Task: estimate the HSEsol result for rhombohedral CaAl2Sb2O7 (R32).
Answer: total magnetic moment 0.00 μB per formula unit

Task: estimate the r2SCAN meta-GGA result for orthorhombic KBi3O4I2 (Amm2).
Answer: magnetic moment 0.00 μB/formula unit

Task: estimate the DD-RSH-CAM result for rhombohedral CaReF6 (R-3) (remark: other calculations of this phase find no net moment).
Answer: total spin moment 3.00 μB/formula unit

Q: What does r2SCAN meta-GGA give for trigonal GaSiO3 (P-31m)?
A: The net moment per formula unit is 0.00 μB.

Q: What does r2SCAN meta-GGA give for orthorhombic NiTiSb2O8 (Cmmm) (remark: another spin order may be lower)?
A: The net magnetic moment is 2.00 μB/formula unit.

Task: estimate the r2SCAN meta-GGA result for tetragonal Zn4P2Se (P42/nmc).
Answer: net magnetic moment 0.00 μB per formula unit

Task: estimate the r2SCAN meta-GGA result for ZnHfO3 (R-3c).
Answer: net magnetic moment 0.00 μB/formula unit

Task: estimate the r2SCAN meta-GGA result for monoclinic NdDyC4 (C2/m) (remark: 4f moments left out).
Answer: total magnetic moment per formula unit 0.00 μB

Task: estimate the r2SCAN meta-GGA result for NbCd3 (Pm-3m).
Answer: total spin moment per formula unit 0.00 μB

Q: What does vdW-DF give for trigonal TiW3Co8 (P3m1)?
A: The magnetic moment is 0.13 μB per formula unit.

Q: What does r2SCAN meta-GGA give for MoVS4 (P-6m2)?
A: The net magnetic moment is 0.93 μB/formula unit.

Task: estimate the r2SCAN+rVV10 result for tetragonal CdZnSe2 (I-42d).
Answer: magnetic moment 0.00 μB/formula unit